DFT results

BiClO<sub>4</sub>Sc<sub>2</sub> (P4/mmm, no. 123)
functional: MACE-MPA-0 (machine-learned potential)
unit-cell volume: 144.3 Å³
number of atoms in the cell: 8

chalcopyrite cadmium tin diarsenide
functional: revPBE+D3
unit-cell volume: 445.3 Å³
number of formula units Z: 4

TiSe (Pnma)
functional: DFT (LDA)
unit-cell volume: 131.9 Å³
number of atoms in the cell: 8

TmVMn<sub>4</sub>Fe<sub>7</sub> intermetallic (Imm2, no. 44)
functional: DFT-PBE
unit-cell volume (26 atoms): 321.4 Å³

C<sub>3</sub>Ge<sub>2</sub>Si<sub>3</sub>Sn<sub>4</sub> (P1, no. 1)
functional: DFT (r2SCAN)
unit-cell volume: 236.8 Å³
number of formula units Z: 1

LiSrCuCl<sub>6</sub> (lithium strontium copper chloride) (P312, no. 149)
functional: hybrid DFT (HSE06)
unit-cell volume: 218.6 Å³
number of atoms in the cell: 9

CsPo<sub>4</sub>Rb<sub>2</sub>Ta (I-42m, no. 121)
functional: r2SCAN+rVV10
unit-cell volume: 728.6 Å³
number of atoms in the cell: 16

HfTiZnN (hafnium titanium zinc nitride) (Cmcm, no. 63)
functional: hybrid DFT (HSE06)
unit-cell volume (16 atoms): 219.5 Å³
volume per atom: 13.72 Å³

Rb2K3Cl5 (C2/m)
functional: PET-MAD-S 1.6 (machine-learned potential)
unit-cell volume (20 atoms): 565.8 Å³

NaAgO (sodium silver oxide) (F-43m, no. 216)
functional: DFT-PBE
unit-cell volume (Z = 4): 185.7 Å³
volume per atom: 15.48 Å³

TiPtSi (titanium platinum silicide) (F-43m, no. 216)
functional: PET-OMat-S (machine-learned potential)
unit-cell volume (12 atoms): 204.9 Å³

SmIO5 (C2/c)
functional: r2SCAN+rVV10
unit-cell volume: 398.4 Å³
number of formula units Z: 4

KPuSn<sub>2</sub>F<sub>8</sub> (potassium plutonium tin fluoride) (P-1, no. 2)
functional: DFT (r2SCAN)
unit-cell volume (Z = 1): 216.0 Å³

KGaTe<sub>2</sub> (potassium gallium telluride) (I-42d, no. 122)
functional: DFT (r2SCAN)
unit-cell volume (Z = 4): 582.4 Å³

Co<sub>3</sub>Ni<sub>2</sub>Pt<sub>4</sub> intermetallic (C2/m, no. 12)
functional: DFT (r2SCAN)
unit-cell volume (18 atoms): 234.0 Å³

monoclinic copper difluoride
functional: DFT (LDA)
unit-cell volume (6 atoms): 64.80 Å³
volume per atom: 10.80 Å³